DFT results

Compound, Space group, Case, Method, Remark, Result
La2W19O57, #2, -, r²SCAN, -, volume 13.6 Å³/atom
KSr(NH2)3, #14, -, r²SCAN, -, hole mass (at 2° from c) 1.0 m_e; hole mass (along b) 4.3 m_e; hole mass (at 2° from the normal to the bc plane) 12 m_e
half-Heusler TmNiBi(100), -, "outermost layer Ni, subsurface TmBi, from the bulk band edges", r²SCAN, 4f levels left out, surface electron affinity 3.40 eV
HfPt2Si2(100), #139, d_slab = 3.9 Å, r²SCAN, -, work function 4.73 eV
Sc5Pt3, P63/mcm, -, r²SCAN, -, width of hyperbolic range 0.00 eV; mean interband ε2 from 800 to 2500 nm 44
Ca2MgAl, #123, -, r²SCAN, -, quadrupole coupling size (Mg) 4.13 MHz; highest NQR line (Mg) 1.24 MHz; field gradient Vzz (Al) 1.46 ×10²¹ V/m²; field gradient's asymmetry (Al) 0.00; quadrupole coupling size (Al) 5.17 MHz; highest NQR line (Al) 1.55 MHz
BiZnO2I, P21/m, -, r²SCAN+rVV10, -, formation energy -1.25 eV/atom
Ca2MgPt2Ga3, #8, -, r²SCAN, -, absorption of a small sphere in water (400 to 700 nm) 21 μm²/μm³; absorption of a small sphere in water (700 to 1350 nm) 5.5 μm²/μm³